Computed values

- Cd4HgTe5 in No. 44: DFT-LDA unit cell volume 665.9 Å³, number of formula units Z 2
- ordered Ga0.5Al0.125In0.375N in No. 166: GGA-PBE unit cell volume (hexagonal axes) 521.9 Å³, number of atoms in the cell 48, volume per atom 10.87 Å³
- YCo2P2 in No. 139: r²SCAN unit cell volume (10 atoms) 137.3 Å³
- Ti2FeIr in No. 225: r²SCAN unit cell volume 227.7 Å³, number of formula units Z 4